We ran DFT (LDA) on SnIrTa (No. 216) and found that its bulk modulus K is 208 GPa.
When W₃Ni₂Cs₂O₁₂ (No. 198) is calculated with r²SCAN+U, the bulk modulus K is 50 GPa.
When Ba2Cu2HfS5 (C2/m) is calculated with DFT-r2SCAN, the bulk modulus K is 60 GPa.
We ran DFT-r2SCAN on Zn₂Pd₃Ba (No. 191) and found that its bulk modulus K is 97 GPa.
When Mg₆O₅Se (No. 12) is calculated with DFT-HSE06, the bulk modulus K is 127 GPa.
We ran r²SCAN+rVV10 on ThLi₂Rb₂Te₄ (No. 12) and found that its bulk modulus K is 25 GPa.
We ran DFT-r2SCAN on RuMg₂Na₂H₈ (No. 55) and found that its bulk modulus K is 44 GPa.
When Ag₂SbSiTe₄ (No. 42) is calculated with r²SCAN+rVV10, the bulk modulus K is 39 GPa.